compound & symmetry & method & unit-cell volume [Å³] & number of formula units Z \\
\hline
IrGa3 & Cmcm, #63 & DFT-r2SCAN & 257.0 & 4 \\